Calculated properties

According to r²SCAN+rVV10, CsYZnSe3 [Cmcm] has a bulk over shear modulus of 1.52, a longitudinal sound speed of 3.34 km/s, a transverse sound speed of 1.98 km/s, a mean sound speed of 2.19 km/s, a Debye temperature of 211 K and a minimum lattice thermal conductivity of 0.42 W/(m K). According to r2SCAN, Cr2K2HAsO10 [P3_2] has a mean electron effective mass of 10.00 m_e. At the r²SCAN+rVV10 level, CaSrBa2S4 [P2/m] shows a mean phonon frequency (Ba) of 94 cm-1, a mean phonon frequency (Sr) of 123 cm-1, a mean phonon frequency (Ca) of 159 cm-1 and a mean phonon frequency (S) of 192 cm-1. At the r²SCAN+rVV10 level, chalcopyrite copper indium telluride shows a mean on site force constant (Cu) of 66 N/m, a mean on site force constant (In) of 113 N/m and a mean on site force constant (Te) of 122 N/m. At the r2SCAN level, Ga7Pd5Y [Imm2] shows a resistivity times mean free path along worst axis of 35.1 ×10⁻¹⁶ Ω m². According to WC, Mn3MgSeTe3 [C2] has a largest spin moment on one atom of 4.010 μB. At the r²SCAN+rVV10 level, CuC10N3H9Cl2 [C2] shows a vibrational free energy (50 K) of 197 meV/atom, a vibrational free energy (100 K) of 195 meV/atom, a vibrational free energy (200 K) of 189 meV/atom, a vibrational free energy (298 K) of 179 meV/atom, a vibrational free energy (600 K) of 127 meV/atom and a vibrational free energy (1000 K) of 21 meV/atom. At the r2SCAN level, the (101) AlHg2AgS4 surface [I-42m] (terminated by a half-occupied layer of Ag, with S beneath) shows an outer atoms move out from slab middle (Ag) of -1.00 Å.